DFT (PBEsol) run on MgRuCuSn (space group F-43m) finished: unit cell volume = 246.9 Å³, number of formula units Z = 4
DFT (PBEsol) run on Al finished: volume of the conventional unit cell (4 atoms) = 64.93 Å³